Simulation summary

| formula | space group | theory | result |
|---|---|---|---|
| NaVSi$_2$O$_6$ pyroxene | - | B3LYP | unit cell volume 438.4 Å³; number of atoms in the cell 40 |
| MgTiIrAl | F$\bar{4}$3m | r²SCAN+SOC | unit cell volume (Z = 4) 240.0 Å³ |
| Ba$_3$SrCu$_4$O$_6$ | P1 | r²SCAN | unit cell volume 285.6 Å³; number of formula units Z 1 |
| CoCu$_8$ | I4/mmm | HSE06 | unit cell volume 217.3 Å³; number of formula units Z 2 |
| CuAu$_2$ | C2/m | r²SCAN | unit cell volume 186.8 Å³; number of formula units Z 4 |
| TaVO$_5$ | I4mm | PBEsol | unit cell volume (14 atoms) 237.7 Å³; volume per atom 16.98 Å³ |
| Co$_2$Au$_2$Se$_5$ | P2$_1$/m | r²SCAN+rVV10 | unit cell volume 361.3 Å³; number of formula units Z 2; volume per atom 20.07 Å³ |
| La$_3$Mg$_2$TaO$_9$ | P2$_1$/c | r²SCAN | unit cell volume (Z = 4) 761.4 Å³ |
| CaMgAsH | P3m1 | PBE | unit cell volume 78.92 Å³; number of formula units Z 1 |
| Ag$_2$Al$_2$S$_3$O | C2 | HSE06 | unit cell volume (16 atoms) 327.3 Å³ |
| Ag$_2$HgOCl$_2$ | Cmc2$_1$ | r²SCAN | unit cell volume 536.6 Å³; number of formula units Z 4 |
| ZnIn$_2$SnP$_4$ | I$\bar{4}$2m | PBEsol | unit cell volume 381.0 Å³; number of atoms in the cell 16 |